DFT results

CaAgZn4 in F-43m / DFT-r2SCAN / energy of formation: -0.18 eV/atom
SrCr2C2 in No. 139, +0.5% equibiaxial strain in (001) / DFT-HSE06 / density of states within about 0.2 eV of the Fermi level: 0.232 states/eV per atom / spin polarisation near the Fermi level: 2.27 % / largest spin moment on one atom: 2.280 μB / energy relative to the unstrained cell: 0.675 meV/atom / mean in-plane stress, positive in tension: 1.361 GPa
ScSb3Se4Te2, substitutional cadmium on the antimony site (Cd_{Sb}) (site 3 of 3) in a sheet, 1 of 6 replaced / DFT-PBEsol (remark: doubtful) / work function: 5.84 eV
K3GaS3 in P21/c / DFT-r2SCAN / density: 2.33 g/cm³ / energy above competing phases: -27 meV/atom / cohesive energy: 3.37 eV/atom